crystal & space group & system & method & PBEsol-BTE ⟨κ$_{lat}$⟩ at room temperature [W/mK] & smallest principal value of the PBEsol BTE lattice thermal conductivity tensor at room temperature [W/mK] & max/min anisotropy ratio of κ$_{lat}$ at room temperature from Boltzmann transport calculations using the PBEsol functional & mean relative phonon linewidth at room temperature (BTE, PBEsol) [%] & ratio of off-diagonal to total phonon thermal conductivity at room temperature in a PBEsol BTE calculation [%] & mean phonon thermal conductivity κ$_{ph}$ at room temperature and 20 nm grain size from the Boltzmann transport equation with PBEsol force constants [W/mK] \\
\hline
rhombohedral AlBeCuO$_{3}$ & R3m & temperature: 300, grain: 20 & Boltzmann equation in PBEsol & 69.01 & 62.40 & 1.16 & 1.17 & 0.30 & 17.39 \\